First-principles data

PET-OMat-S (machine-learned potential) gives tetragonal AuInS2 (I-42d) a conventional cell volume of 397.8 Å³ and a number of atoms in the cell of 16. LDA+U predicts that Sr2ZrSnO6 (I4/m) has a cell volume V (Z = 2) of 264.7 Å³. SevenNet-l3i5+D3(BJ) (machine-learned potential) predicts that orthorhombic CO5Sc2 (Imm2) has a unit cell volume (Z = 2) of 185.4 Å³. MACE-MPA-0 (machine-learned potential) gives tetragonal Au2PbSe4 (I4_1/a) a volume of the unit cell (Z = 4) of 745.6 Å³ and a volume per atom of 26.63 Å³. GGA-PBE gives antifluorite Mg2Si a unit cell volume of 257.8 Å³, a number of atoms in the cell of 12 and a volume per atom of 21.48 Å³. r2SCAN+rVV10 predicts that trigonal OSZr (P3m1) has a cell volume (3 atoms) of 50.73 Å³. r²SCAN gives orthorhombic AcCaN3Sn (Pmmn) a unit cell volume of 199.2 Å³ and a number of atoms in the cell of 12. r²SCAN predicts that orthorhombic Al6CuNiRh2 (Amm2) has a volume of the unit cell of 267.8 Å³ and a number of atoms in the cell of 20. GGA-PBE gives hcp Pt (P6_3/mmc) a unit-cell volume (2 atoms) of 31.47 Å³. r²SCAN gives orthorhombic FeMgS4Sc (Imma) a conventional cell volume of 562.8 Å³ and a number of formula units Z of 4. MACE-MPA-0 (machine-learned potential) predicts that monoclinic NbTe2 has a cell volume V (18 atoms) of 497.1 Å³ and a volume per atom of 27.62 Å³. LAK gives tetragonal HfO8Si2Ti (I-4m2) a conventional cell volume of 248.7 Å³ and a number of formula units Z of 2. BEEF-vdW predicts that Al4HfTiO10 (Amm2) has a unit cell volume (32 atoms) of 350.3 Å³ and a volume per atom of 10.95 Å³. r2SCAN+rVV10 gives rock-salt CoO (remark: not the ground state) a cell volume (Z = 4) of 73.96 Å³. vdW-DF-C09 predicts that luzonite AlAs4Ga3 (P-43m) has a unit cell volume of 187.0 Å³ and a number of formula units Z of 1. r2SCAN+D3(BJ) gives trigonal MoSSe7W3 (P3m1) a unit-cell volume of 242.1 Å³ and a number of formula units Z of 1. SOGGA predicts that In4GaP3Sb2 (R3m) has a unit-cell volume (hexagonal axes, 30 atoms) of 825.0 Å³. WC gives rhombohedral Al2As5In3 (R-3m) a volume of the conventional unit cell (hexagonal axes) of 635.9 Å³ and a number of formula units Z of 3. GGA-PBEsol predicts that rhombohedral C7Sc4Ta3 (R-3m) has a unit cell volume (hexagonal axes, 42 atoms) of 485.5 Å³. HSE gives orthorhombic Cu2O3Sr (Pmmn) a volume of the conventional unit cell (12 atoms) of 159.6 Å³ and a volume per atom of 13.30 Å³. optB88-vdW predicts that hexagonal AuPSr (P-6m2) has a cell volume (9 atoms) of 214.1 Å³ and a volume per atom of 23.79 Å³. GGA-PBEsol predicts that trigonal Na4SSe3 (P3m1) has a unit cell volume of 192.3 Å³ and a number of formula units Z of 1. r2SCAN+rVV10 gives triclinic BiLa2S5 (P-1) a unit cell volume of 398.9 Å³ and a number of atoms in the cell of 16. GGA-PBEsol predicts that Sc2CuGa3 (P3m1) has a unit cell volume of 100.6 Å³, a number of atoms in the cell of 6 and a volume per atom of 16.77 Å³. PET-OMat-S (machine-learned potential) gives cubic LiNi4Sb (F-43m) a unit cell volume (24 atoms) of 311.8 Å³. r²SCAN predicts that monoclinic C2FeY (Cc) has a volume of the conventional unit cell (16 atoms) of 197.1 Å³. r²SCAN gives monoclinic As3Fe (P2_1/c) a unit cell volume (Z = 8) of 547.5 Å³. GGA-PBEsol gives tetragonal Mg4SeTe3 (P-4m2) (remark: doubtful: two programs disagree under PBEsol) a conventional cell volume (8 atoms) of 251.3 Å³ and a volume per atom of 31.41 Å³. GGA-PBE gives rhombohedral Au3SSe5Y3 (R3) a unit cell volume (hexagonal axes, 36 atoms) of 981.8 Å³ and a volume per atom of 27.27 Å³. PET-OMat-S (machine-learned potential) gives tetragonal CNa (I4_1/acd) a conventional cell volume of 582.2 Å³ and a number of atoms in the cell of 32. r²SCAN predicts that trigonal AlBiO6Te (P-31c) has a unit-cell volume of 224.1 Å³ and a number of atoms in the cell of 18. r²SCAN predicts that monoclinic Ag2O3Si (P2_1/c) has a cell volume (24 atoms) of 320.6 Å³.